Calculated properties

Crystal & Symmetry & Theory & Remark & Result \\
\hline
HfFeCoGa & F$\bar{4}$3m, cubic & GGA-PBEsol & - & unit cell volume (Z = 4) 207.7 Å³ \\
La2TeS & R-3m & HSE06 hybrid DFT & - & volume of the conventional unit cell (hexagonal axes) 351.2 Å³; number of formula units Z 3 \\
K$_3$Cu$_3$P$_2$ & R$\bar{3}$m, rhombohedral & GGA-PBEsol & - & volume of the conventional unit cell (hexagonal axes, Z = 3) 539.7 Å³ \\
A15 Mo3Al & Pm-3n & EAM (force field) & - & unit-cell volume (Z = 2) 131.8 Å³; volume per atom 16.47 Å³ \\
AsF$_3$ & Cmcm, orthorhombic & r2SCAN+D3(BJ) & - & conventional cell volume 216.8 Å³; number of formula units Z 4 \\
CuAgBi & P6$_3$mc, hexagonal & GGA-PBEsol & - & unit-cell volume 123.1 Å³; number of atoms in the cell 6; volume per atom 20.52 Å³ \\
CaMn$_2$As$_2$ & I4/mmm, tetragonal & r2SCAN meta-GGA & - & volume of the unit cell 204.4 Å³; number of formula units Z 2; volume per atom 20.44 Å³ \\
BiCN2F & Cmcm & r2SCAN meta-GGA & - & unit-cell volume (Z = 4) 256.5 Å³; volume per atom 12.82 Å³ \\
NaCl-type ZnS & - & MS2 & - & unit cell volume 128.6 Å³; number of formula units Z 4; volume per atom 16.08 Å³ \\
YTeBr & Pmmn & r2SCAN+D4 & - & unit cell volume (Z = 2) 211.2 Å³ \\
Ca$_2$NF & R$\bar{3}$m, rhombohedral & PET-MAD-S 1.6 (machine-learned potential) & - & unit cell volume (hexagonal axes, 12 atoms) 185.5 Å³ \\
TiO$_2$-II & Pbcn, orthorhombic & GGA-PBEsol & doubtful: two programs disagree under PBEsol & volume of the unit cell 121.7 Å³; number of formula units Z 4; volume per atom 10.14 Å³ \\